First-principles data

InAlP (In content 75%)/InAsP (P content 93.75%), strained to In$_{0.875}$Al$_{0.125}$P (001) by HSE06 + spin-orbit coupling -> conduction band offset ΔE$_c$ (positive if lower in In$_{0.75}$Al$_{0.25}$P) -0.367 eV, valence band offset ΔE$_v$ (positive if lower in InAs$_{0.0625}$P$_{0.9375}$) -0.179 eV, computed energy gap of In$_{0.75}$Al$_{0.25}$P 1.868 eV, computed energy gap of InAs$_{0.0625}$P$_{0.9375}$ 1.321 eV
half-Heusler LuNiSb [F-43m] by DFT-r2SCAN -> rigidity modulus 68.7 GPa, Young's modulus (Y) 169 GPa, Poisson ratio (ν) 0.23, ρ 9.79 g cm⁻³, bulk modulus 106 GPa, universal anisotropy index A^U 0.08
Ba$_3$LaRhO$_6$ [No. 167] by DFT-r2SCAN -> max. phonon frequency 531 cm^-1, highest zone-centre LO frequency 531 cm^-1, centroid of the phonon DOS 250 cm^-1, Debye characteristic temperature from the first moment of the phonon spectrum 479 K, largest frequency gap in the phonon band structure 0 cm^-1, zero-point energy 46.5 meV atom⁻¹
MnAl2TeO8 [Cmmm] by r²SCAN+U -> rate of change of the band gap with pressure 16.6 meV/GPa, computed band gap volume deformation potential -3.53 eV, computed rate of change of the minimum vertical gap with the natural logarithm of volume -3.63 eV, logarithmic volume derivative of the magnetic moment 0.43, bulk modulus 212 GPa
LuHCl [No. 166] by r²SCAN + spin-orbit coupling (remark: The undoped crystal's own electrons and holes change the coefficient by 10 μV/K or more up to 10²⁰ per cm³ at 300 K, up to 10²⁰ at 600 K and up to 10²⁰ at 900 K, and the second set's often at heavier doping and lower temperature too. Those values, of which some even have their sign reversed, hang on the overlap, and on giving electrons and holes the same relaxation time. r2SCAN can close a real gap. HSE06 gives these bands no gap) -> intrinsic σ/τ along the a axis at room temperature 76 ×10¹⁸ per Ω m s, intrinsic σ/τ along the a axis at 600 K 78 ×10¹⁸ per Ω m s, intrinsic σ/τ along the a axis at 900 K 80 ×10¹⁸ per Ω m s, relaxation-time-normalized electrical conductivity of the undoped crystal parallel to the c axis at room temperature 2.9 ×10¹⁸ per Ω m s, relaxation-time-normalized electrical conductivity of the undoped crystal parallel to the c axis at 600 K 2.2 ×10¹⁸ per Ω m s, relaxation-time-normalized electrical conductivity of the undoped crystal parallel to the c axis at 900 K 1.8 ×10¹⁸ per Ω m s
1L WSSe (S side down) on a Fe (110) electrode by r²SCAN+rVV10 -> work of separation without relaxation 1.346 J/m^2, out-of-plane spacing between the 2D layer and the electrode 2.169 Å, WF of the contact 5.061 eV, VL shift on addition of the two-dimensional layer -1.105 eV
BaCaGaF$_7$ [No. 13], at 300 K by DFT-r2SCAN -> a-axis κ$_{ph}$ within one 100 nm crystallite 1.2 W/(m·K), b-axis lattice thermal conductivity of a single 100 nm grain 1.1 W/(m·K), intragrain lattice thermal conductivity along c for a grain size of 100 nm 1.0 W/(m·K)
ordered Hf$_{0.75}$Ti$_{0.25}$N [No. 221] by DFT-r2SCAN -> absorption cross section per unit volume of a small sphere in water from 400 to 700 nm 61 μm²/μm³, absorption cross section per unit volume of a small sphere in water from 700 to 1350 nm 1.5 μm²/μm³
MgMoRh$_6$ [No. 123] by DFT-r2SCAN -> orbital-resolved DOS at E$_F$ for Mo 4d (eV⁻¹ per Mo atom) 1.01, orbital-resolved DOS at E$_F$ for Rh 4d (eV⁻¹ per Rh atom) 0.99
Na$_4$Tb$_3$BiS$_8$ [No. 166] by DFT-r2SCAN -> volume 23.1 Å³/atom
NiB$_4$ [No. 8] by DFT-r2SCAN -> elastic constant C$_{46}$ 49.9 GPa
ScIn2CrO6 [R3] by r²SCAN+U -> computed minimum direct band gap 2.59 eV